Computed values

crystal; symmetry; method; result
Cu3(PO4)F3; R3; r2SCAN+U; "Vzz at the F nucleus 13.5 ×10²¹ V/m²; asymmetry parameter of the electric field gradient at F 0.34"
MgHg3Te4; P-43m; r2SCAN+rVV10; "Vzz at the Mg nucleus 0.00 ×10²¹ V/m²; Vzz at the Te nucleus -17.5 ×10²¹ V/m²; asymmetry parameter of the electric field gradient at Te 0.00"